Computed values

## SnGeSi₆ [No. 111], (001)-plane biaxial strain: -1.2%
PBEsol on HSE06 bands with spin–orbit coupling results
remark: doubtful
electron mobility (directional average, 300 K): 3023 cm²/Vs
directionally averaged electron mobility in the plane of the applied strain at room temperature: 2307 cm²/Vs
μe,⊥(300 K) along the strain-plane normal: 4456 cm²/Vs
μp at room temperature (isotropic average): 3658 cm²/Vs
average hole mobility in the strained plane at room temperature: 3755 cm²/Vs
hole mobility μh normal to the plane of strain at room temperature: 3463 cm²/Vs

## MgCdZn₂O₄ (magnesium cadmium zinc oxide) [No. 119], (001)-plane biaxial strain: +1%
PBEsol on HSE06 bands with spin–orbit coupling results
electron mobility (directional average, 300 K): 166.9 cm²/Vs
directionally averaged electron mobility in the plane of the applied strain at room temperature: 169.7 cm²/Vs
μe,⊥(300 K) along the strain-plane normal: 161.3 cm²/Vs

## GaAlP₂ (gallium aluminum phosphide) [No. 115]
PBEsol on HSE06 bands with spin–orbit coupling results
electron mobility (directional average, 300 K): 239.8 cm²/Vs
μn (⊥ c, T = 300 K): 190.4 cm²/Vs
300 K electron mobility along the crystallographic c-axis: 338.8 cm²/Vs
μp at room temperature (isotropic average): 140.8 cm²/Vs
μh (⊥ c, 300 K): 143.3 cm²/Vs
mobility of holes in the c direction at room temperature: 135.9 cm²/Vs